[r2SCAN meta-GGA] tetragonal intermetallic Mg2ZrRh3 (No. 123): spectral width of the hyperbolic regime = 0.00 eV, mean interband ε″ (800–2500 nm) = 38
[DFT (PBEsol)] orthorhombic intermetallic Mn3Al5 (No. 65), +1.5% (001) biaxial strain, out-of-plane dimension fixed: net spin moment = 0.00 μB per atom
[r²SCAN+U] monoclinic Rb2WF7 (rubidium tungsten fluoride) (No. 15): fully spin-polarised energy range at the top of the valence band = 2.48 eV, CBM offset between the two spin channels = 0.54 eV
[r²SCAN+rVV10] monoclinic P2 Se4 Ti1 Zr3 (No. 6): computed bandgap energy = 0.00 eV